r2SCAN gives Y2Ni3Al5 (space group Cmc21) a ⟨ε_2^inter⟩ (800–2500 nm) of 40.
r2SCAN predicts that Au10In3 (space group P63/m) has a ⟨ε_2^inter⟩ (800–2500 nm) of 38.
r2SCAN predicts that PdVS2 (space group R3m) has a ⟨ε_2^inter⟩ (800–2500 nm) of 13.
r2SCAN predicts that LaZn4Ga3 (space group P4/mmm) has a ⟨ε_2^inter⟩ (800–2500 nm) of 30.
r2SCAN predicts that TiTa2NbB4 (space group Pmm2) has a ⟨ε_2^inter⟩ (800–2500 nm) of 31.
r2SCAN predicts that ThIr2Ge2 (space group P4/nmm) has a ⟨ε_2^inter⟩ (800–2500 nm) of 23.
r2SCAN gives PdPtZn2 (space group P4/mmm) a ⟨ε_2^inter⟩ (800–2500 nm) of 14.
r2SCAN gives Y2Zn16Si (space group R3m) a ⟨ε_2^inter⟩ (800–2500 nm) of 46.
r2SCAN gives HfPdAu (space group P4/nmm) a ⟨ε_2^inter⟩ (800–2500 nm) of 12.
r²SCAN+rVV10 gives LaSbSe (space group Imm2) a ⟨ε_2^inter⟩ (800–2500 nm) of 15.
r2SCAN gives Rb3Pa2H2O5 (space group I4/mmm) a ⟨ε_2^inter⟩ (800–2500 nm) of 0.07.
r2SCAN predicts that ordered Ta0.2Nb0.8Ir (space group P4/mmm) has a ⟨ε_2^inter⟩ (800–2500 nm) of 16.